{"compound": "Zr2Hf2C3Cl2", "space_group": "No. 164", "method": "r2SCAN+rVV10, for the best-conducting or the mean polarisation", "energy of the lowest plasmon for the best-conducting or the mean polarisation [eV]": 21.10}